Simulation summary

Formula & Symmetry & Functional & Result \\
\hline
Zr$_3$Ru$_3$Si$_2$Ge & P$\bar{6}$, No. 174 & GGA-PBEsol & unit-cell volume 141.8 Å³; number of atoms in the cell 9 \\
Hf$_9$C$_6$As$_4$ & P$\bar{3}$m1, No. 164 & GGA-PBEsol & cell volume 279.7 Å³; number of formula units Z 1 \\